Computed values

PbAt2, sheet, two layers, parallel, At over a deeper At by r²SCAN+rVV10 -> interlayer binding energy of the bilayer 0.206 J m-2
Sb₂SSe₂, two-dimensional structure, two layers, turned 180°, Se over Se by r²SCAN+D4 -> interlayer binding energy of the bilayer 0.148 J m-2